Ag2BaSiTe4 [I222]
functional: r2SCAN
ρ: 5.72 g cm⁻³
cohesion energy: 3.32 eV atom⁻¹